Simulation summary

1. La-Pt-Cu-Ga compound LaPt4CuGa2 (R-3m, no. 166): vdW-DF2 conventional cell volume (hexagonal axes) 470.2 Å³, number of formula units Z 3, volume per atom 19.59 Å³
2. sodium actinium sulfide (Na3AcS3) (R-3, no. 148): r²SCAN+rVV10 cell volume V (hexagonal axes, Z = 6) 1126 Å³
3. wurtzite gallium mononitride: PW91 unit cell volume 47.48 Å³, number of atoms in the cell 4
4. calcium silver uranium sulfide (Ca2AgUS5) (Cmc21, no. 36): r²SCAN conventional cell volume 859.7 Å³, number of formula units Z 4